First-principles data

Sr2SeS in P4/mmm, no. 123 / PBEsol / cell volume: 113.2 Å³ / number of formula units Z: 1 / volume per atom: 28.30 Å³
Li5Pd in P-62m, no. 189 / r2SCAN / cell volume (6 atoms): 96.49 Å³
FeRh6Pt5 in Immm, no. 71 / r2SCAN / cell volume (24 atoms): 343.2 Å³ / volume per atom: 14.30 Å³
Sc2MoAl3 in R-3m, no. 166 / r2SCAN / cell volume (hexagonal axes): 325.6 Å³ / number of atoms in the cell: 18
MnRhP in Pnma, no. 62 / r2SCAN / cell volume: 160.4 Å³ / number of formula units Z: 4
TaB6 in R-3m, no. 166 / r2SCAN / cell volume (hexagonal axes, 84 atoms): 692.2 Å³
GeCl4 in I-42m / SCAN+rVV10 / cell volume: 280.9 Å³ / number of atoms in the cell: 10
Ti2RuAl in P3m1 / PBE+rVV10L / cell volume (4 atoms): 63.11 Å³
LiNi3C in Pm-3m, no. 221 / r2SCAN / cell volume: 51.55 Å³ / number of atoms in the cell: 5
Ca2Si3O8 in P-1, no. 2 / HSE06 / cell volume (52 atoms): 913.1 Å³
InAl3O6 in Cm, no. 8 / PBEsol / cell volume: 211.8 Å³ / number of formula units Z: 2 / volume per atom: 10.59 Å³
Ba3Sr3P3ICl2 in Cm, no. 8 / PBEsol / cell volume (24 atoms): 794.2 Å³
ZnIn3SbTe4 in P1, no. 1 / LDA / cell volume: 293.3 Å³ / number of formula units Z: 1
La2MnCo3Ge4 in C222 / PBEsol (remark: doubtful) / cell volume: 335.6 Å³ / number of formula units Z: 2
CaNi3PtB in P6/mmm / r2SCAN / cell volume: 157.1 Å³ / number of atoms in the cell: 12
BAlAs2 in P3m1 / SevenNet-0 (machine-learned potential) / cell volume: 73.22 Å³ / number of atoms in the cell: 4
Cs2Cd2Cl3Br3 in Pmm2, no. 25 / PBEsol / cell volume (10 atoms): 305.4 Å³
Lu6In3PN2 in C2/m, no. 12 / r2SCAN / cell volume (24 atoms): 499.9 Å³
CaGaAlSe4 in Cmcm, no. 63 / PET-OMat-S (machine-learned potential) / cell volume: 759.7 Å³ / number of formula units Z: 4
Sn3Zn3Se4Te2 in P3m1, no. 156 / r2SCAN / cell volume (Z = 1): 385.5 Å³
LaAgPt2In2 in Cccm / r2SCAN / cell volume (Z = 4): 513.4 Å³
zinc-blende mercury selenide / PBE0 / cell volume (8 atoms): 235.4 Å³
Rb4Ni3PtF12 in P4/mmm / r²SCAN+U / cell volume (20 atoms): 287.0 Å³
Mg2CoAl in P63/mmc, no. 194 / OFR2 / cell volume (8 atoms): 129.9 Å³